Calculated properties

Zr2TaC (P63/mmc) | SevenNet-0 (machine-learned potential) | cell volume V: 136.5 Å³ | number of formula units Z: 2 | volume per atom: 17.06 Å³
K3MoN3 (Cmcm) | r²SCAN | cell volume V (Z = 4): 551.9 Å³
Zr2SiN (P63/mmc) | GGA-PBEsol | cell volume V: 120.8 Å³ | number of formula units Z: 2
KRb3Sr4Bi4 (I4mm) | r2SCAN+SOC | cell volume V: 1143 Å³ | number of atoms in the cell: 24
Zr2TaNb6Pb (Pmma) | GGA-PBEsol | cell volume V (Z = 4): 760.8 Å³ | volume per atom: 19.02 Å³
Al3PAs2 (P3m1) | r²SCAN | cell volume V (Z = 1): 132.8 Å³ | volume per atom: 22.13 Å³
ZnInGaSnN4 (P-421m) | r²SCAN | cell volume V: 214.7 Å³ | number of formula units Z: 2
YInF6 (Fm-3m) | PET-MAD-S 1.6 (machine-learned potential) | cell volume V (Z = 4): 612.0 Å³
demicheleite-(I) (BiSI) (Pnma) | PET-MAD-S 1.6 (machine-learned potential) | cell volume V (Z = 4): 390.2 Å³
Zn3Se2Te (P3m1) | Stillinger-Weber (force field) | cell volume V: 148.5 Å³ | number of formula units Z: 1
LaZrCo2Si2 (P-3m1) | GGA-PBEsol | cell volume V (6 atoms): 103.3 Å³
Ti3Rh (Pm-3m) | HSE12 | cell volume V: 63.17 Å³ | number of formula units Z: 1
hexagonal close-packed W | GGA-PBE | cell volume V: 33.08 Å³ | number of atoms in the cell: 2 | volume per atom: 16.54 Å³
NaSc3HgSb3As (R3m) | GGA-PBE | cell volume V (hexagonal axes): 867.0 Å³ | number of formula units Z: 3 | volume per atom: 32.11 Å³
Ti15CrC16 (Im-3m) | r²SCAN | cell volume V (64 atoms): 643.2 Å³
ZrSiC2 (P3m1) | PET-OMat-S (machine-learned potential) | cell volume V (20 atoms): 270.9 Å³